Calculated properties

| Crystal | Space group | Case | Theory | Density of states within about 0.4 eV of the Fermi energy [states/eV per atom] |
|---|---|---|---|---|
| V2W | I4/mmm | neutral interstitial O atom, 27-atom cell | HSE06 | 0.730 |